## Cu1 Ga4 Pt1 Sr2 (Amm2)
r²SCAN results
permittivity at 633 nm (ε1): -6.5
permittivity at 633 nm (ε2): 12

## mullite-type Bi2Al4O9
r²SCAN results
static permittivity: 13

## Br8 Pb1 Pu1 Rb2 (P2/m)
HSE results
theoretical band gap: 1.1 eV

## Ca3 I8 Mn1 (R-3m)
r2SCAN+U+rVV10 results
energy above hull: 12 meV/atom
density: 4.24 g/cm³
formation energy with spin-orbit coupling: -1.568 eV/atom

## C5H11NO5S (P-1)
r2SCAN+rVV10 results
mean electron mass: 1.80 m_e

## As5 In4 Sb1 (Imm2)
r²SCAN results
density: 5.330 g/cm³
mean distance to the nearest neighbour: 2.664 Å
lattice constant a: 4.310 Å
lattice constant b: 22.68 Å
lattice constant c: 6.093 Å
mean distance from the Sb site to its 4 nearest neighbours: 2.825 Å

## Al2 Se2 Te1(110) surface (I41md), a half-occupied layer of Se termination above Al, from the bulk band edges
HSE results
surface electron affinity: 2.7 eV

## ordered inverse spinel Mg2TiO4, Mg_i, at the chemical potential limit most favorable to the defect
r2SCAN with HSE06 band edges results
remark: further charges may be stable
formation energy with Fermi level in mid gap: -0.78 eV